non-crystalline In28.5Si7.7Ga2.3O61.5; r2SCAN+rVV10 (remark: a learned potential made the glass); density ρ 5.909 g/cc; Young's modulus of elasticity 94.523 GPa; cation coordination number (mean) 5.152; average bond length 2.056 angstrom; formation energy per atom (E_form) -2.063 eV/atom
SrFe4C3 in P4/mmm, tetragonal; GGA-PBEsol; density ρ 6.55 g/cc; E_hull (compound itself excluded from the hull) 121 meV atom⁻¹; density of states at the Fermi level 0.57 per eV per atom
Li4Mn2(PO4)3 in P-1, triclinic; r2SCAN+U; density ρ 2.95 g/cc; E_hull (compound itself excluded from the hull) 37 meV atom⁻¹
Rh2Te in I4/mmm, tetragonal; r²SCAN; density ρ 10.20 g/cc; atomisation energy per atom 4.61 eV/atom; density of states at the Fermi level 0.447 per eV per atom